PET-OMat-S (machine-learned potential) gives Au3InBi [P3m1] (biaxial ε∥ = +2%, (0001) plane) a volume of 24.1 Å³/atom.
DFT (r2SCAN) predicts that a molybdenum substitutional on vanadium in TaV2Ge6 [C222] (1/8 substitution) has a substitution energy of 0.21 eV.
r²SCAN+SOC gives n-type carriers in CZGeSe [I-4] (remark: The undoped crystal's own electrons and holes change the coefficient by 10 μV/K or more up to 10¹⁸ per cm³ at 600 K and up to 10¹⁹ at 900 K, and the second set's often at heavier doping and lower temperature too. Those values hang on the gap, and on giving electrons and holes the same relaxation time. r2SCAN usually makes a gap too narrow. HSE06 gives these bands a gap of 0.99 eV) a Seebeck coefficient at 600 K (doping 1e+18 per cm³) of -246 μV/K, a Seebeck coefficient at 600 K (doping 1e+19 per cm³) of -194 μV/K and a Seebeck coefficient at 600 K (doping 1e+20 per cm³) of -121 μV/K.
DFT (r2SCAN) gives epsilon-Au3In a rms displacement along one axis at 298 K (Au) of 0.145 Å and a rms displacement along one axis at 298 K (In) of 0.125 Å.
DFT (r2SCAN) predicts that Y2CBi [R-3m] has a quadrupole coupling size (Bi) of 809 MHz and a highest NQR line (Bi) of 135 MHz.
r²SCAN+rVV10 predicts that YIr2Sn [I4/mmm] has a volume of 18.0 Å³/atom.
DFT (r2SCAN) predicts that MgNbIr2 [I4/mmm] has an absorption of a small sphere in water (400 to 700 nm) of 8.3 μm²/μm³ and an absorption of a small sphere in water (700 to 1350 nm) of 4.0 μm²/μm³.
DFT (r2SCAN) gives Sr3PdIn3Sn2 [P-62m] an interband ε2 (0.5 eV) of 19, an interband ε2 (0.75 eV) of 21, an interband ε2 (1 eV) of 30, an interband ε2 (1.25 eV) of 35, an interband ε2 (1.5 eV) of 25 and an interband ε2 (2 eV) of 20.
hybrid DFT (HSE06) gives Mg10Ag12CdPb [C2/m] (remark: doubtful) an energy of mixing from Mg5Ag6Pb and Mg5Ag6Cd in the Immm structure of 1.044 meV/atom.
DFT (r2SCAN) predicts that ZrNiGe [Pnma] has a bulk modulus of 163 GPa.
hybrid DFT (HSE06) gives a randomly mixed alloy of W(S0.625Se0.375)2 [P63/mmc] a calculated band gap with spin-orbit coupling of 1.48 eV, a calculated least direct gap of 2.11 eV and a calculated gap bowing of 0.02 eV.
r²SCAN+rVV10 gives Ag2ZnSnTeS3 [Cm] a vibrational free energy (50 K) of 28 meV/atom, a vibrational free energy (100 K) of 22 meV/atom, a vibrational free energy (200 K) of -3 meV/atom, a vibrational free energy (298 K) of -38 meV/atom, a vibrational free energy (600 K) of -190 meV/atom and a vibrational free energy (1000 K) of -450 meV/atom.
r²SCAN+rVV10 predicts that Mg2GeO4(111) [Fd-3m] on SrZnO2(001) [Pnma] has a work of separation of 2.78 J/m², a shortest distance across of 1.96 Å and an interface dipole of 2.18 eV.
WC predicts that MgCd2HgSe4 [I-42m] (remark: doubtful: it includes the strain energy of another functional's geometry) has a formation energy of -0.62 eV/atom.
hybrid DFT (HSE06) predicts that Ca2AgUS5 [Cmc21] has a calculated band gap of 1.78 eV.
hybrid DFT (HSE06) predicts that a chlorine substitutional on oxygen in zinc orthosilicate-III (Wyckoff position 8d at (0.16, 0.55, 0.8)) has a transition level above valence band (+1/0) of 4.58 eV and a transition level below conduction band (+1/0) of 0.12 eV.